First-principles data

CaSn₂S₃ (No. 164) by r2SCAN => unit cell volume (Z = 1) 146.6 Å³
Pt3AgCu4 (Pmm2) by PBEsol => unit cell volume (8 atoms) 108.2 Å³
AsHS₂ (No. 9) by r2SCAN => unit cell volume (Z = 4) 353.4 Å³, volume per atom 22.09 Å³
Li₂NiF₄ (No. 74) by PBE+U => unit cell volume 294.0 Å³, number of atoms in the cell 28, volume per atom 10.50 Å³
K₄MgMo₃O₁₂ (No. 2) by r2SCAN => unit cell volume 698.4 Å³, number of formula units Z 2, volume per atom 17.46 Å³
TiAl₂ (No. 59) by r2SCAN => unit cell volume (Z = 2) 98.21 Å³
TaAl (No. 123) by PET-OMat-S (machine-learned potential) => unit cell volume 33.61 Å³, number of atoms in the cell 2, volume per atom 16.80 Å³
C₁₂H₁₃BrO₃ (No. 4) by r2SCAN+rVV10 => unit cell volume 528.4 Å³, number of atoms in the cell 58, volume per atom 9.110 Å³
GaAlN₂ (No. 123) by LDA => unit cell volume 34.90 Å³, number of formula units Z 1, volume per atom 8.725 Å³
WMoS₂Se₂ (No. 187) by PBE+D3(BJ) => unit cell volume 111.2 Å³, number of formula units Z 1, volume per atom 18.53 Å³
AgCuCdSiS₄ (No. 82) by r2SCAN => unit cell volume 328.3 Å³, number of formula units Z 2
Sc₂TeSe₃ (No. 1) by r2SCAN => unit cell volume 314.8 Å³, number of formula units Z 2
TiMoCoSi₂ (No. 44) by r2SCAN => unit cell volume 132.4 Å³, number of formula units Z 2, volume per atom 13.24 Å³
InB₅N₆ (No. 189) by r2SCAN+D3(BJ) => unit cell volume 123.8 Å³, number of atoms in the cell 12
SbAlPAs (No. 156) by MACE-MPA-0 (machine-learned potential) (remark: doubtful: it relaxed to a cell whose proportions differ from the given one's by over 8%) => unit cell volume (4 atoms) 120.5 Å³
MgPb₂SeTe₂ (No. 71) by r2SCAN => unit cell volume 367.0 Å³, number of formula units Z 2